Simulation summary

compound, symmetry, theory, result
ordered Zr0.25Ti0.75Ni3, #123, DFT (r2SCAN), ⟨q_Bader⟩(Zr) 1.57 e; ⟨q_Bader⟩(Ti) 1.47 e; ⟨q_Bader⟩(Ni) -0.50 e
SrMgBr4 (strontium magnesium bromide), #10, r2SCAN+rVV10, ⟨q_Bader⟩(Sr) 1.57 e; ⟨q_Bader⟩(Mg) 1.72 e; ⟨q_Bader⟩(Br) -0.82 e
CaLa2Co2 intermetallic, #65, DFT (r2SCAN), ⟨q_Bader⟩(La) 0.99 e; ⟨q_Bader⟩(Co) -1.17 e
Y2Cu3Zn5, P-4m2, DFT (r2SCAN), ⟨q_Bader⟩(Y) 1.73 e; ⟨q_Bader⟩(Cu) -0.60 e; ⟨q_Bader⟩(Zn) -0.33 e
AlBr3·6H2O, #167, r2SCAN+rVV10, ⟨q_Bader⟩(Al) 2.62 e; ⟨q_Bader⟩(O) -1.35 e; ⟨q_Bader⟩(H) 0.63 e; ⟨q_Bader⟩(Br) -0.69 e
Na3Sn4Cl12 (sodium tin chloride), #204, r2SCAN+rVV10, ⟨q_Bader⟩(Na) 0.90 e; ⟨q_Bader⟩(Sn) 1.44 e; ⟨q_Bader⟩(Cl) -0.71 e
Ni5CuZn6, Cmmm, DFT (r2SCAN), ⟨q_Bader⟩(Ni) -0.25 e; ⟨q_Bader⟩(Cu) -0.10 e; ⟨q_Bader⟩(Zn) 0.22 e
Rb2PaF7, C2/c, DFT (r2SCAN), ⟨q_Bader⟩(Rb) 0.93 e; ⟨q_Bader⟩(Pa) 3.32 e; ⟨q_Bader⟩(F) -0.74 e
Na6MnF12 (sodium manganese fluoride), #2, r2SCAN+U, ⟨q_Bader⟩(Na) 0.91 e; ⟨q_Bader⟩(Mn) 2.27 e; ⟨q_Bader⟩(F) -0.64 e
La5CoSb2, Pbam, r2SCAN+rVV10, ⟨q_Bader⟩(La) 1.07 e; ⟨q_Bader⟩(Co) -1.81 e; ⟨q_Bader⟩(Sb) -1.77 e
Ti5VIr6, Immm, DFT (r2SCAN), ⟨q_Bader⟩(Ti) 1.56 e; ⟨q_Bader⟩(V) 1.06 e; ⟨q_Bader⟩(Ir) -1.47 e
Fr2LaAgBr6 (francium lanthanum silver bromide), #225, r2SCAN+rVV10, ⟨q_Bader⟩(Fr) 0.88 e; ⟨q_Bader⟩(Ag) 0.56 e; ⟨q_Bader⟩(La) 1.97 e; ⟨q_Bader⟩(Br) -0.71 e